DFT results

1. Ge₃C (Imm2, no. 44): DFT (LDA) cell volume V (16 atoms) 269.1 Å³
2. Ti(SeO₃)₂ (Pa3̄, no. 205): r2SCAN+rVV10 cell volume V (36 atoms) 517.7 Å³, volume per atom 14.38 Å³
3. ScZrN₂ (P4/mmm, no. 123): DFT-r2SCAN unit cell volume (Z = 3) 140.6 Å³, volume per atom 11.72 Å³
4. ZnAlPS (R3m, no. 160): r2SCANh unit cell volume (hexagonal axes, 12 atoms) 240.1 Å³
5. Cr₃Fe₂Al₆ (Immm, no. 71): DFT-PBEsol unit-cell volume 301.9 Å³, number of atoms in the cell 22, volume per atom 13.72 Å³
6. CdZn₂Te₃ (Cc, no. 9): DFT-r2SCAN volume of the conventional unit cell 735.1 Å³, number of atoms in the cell 24
7. Mn₄TlP₃ (P4/mmm, no. 123): DFT-r2SCAN unit cell volume (8 atoms) 157.7 Å³
8. CsLi₃O₂ (P3̄m1, no. 164): PET-MAD-S 1.6 (machine-learned potential) unit cell volume 123.5 Å³, number of formula units Z 1